Computed values

crystal; symmetry; system; method; first-shell Ge bond distance (max.) [Å]; strain component in the direction normal to (100) [%]
orthorhombic NiHfGe₂; Pmn2₁; -3% biaxial strain parallel to (100); DFT-r2SCAN; 3.062; 2.240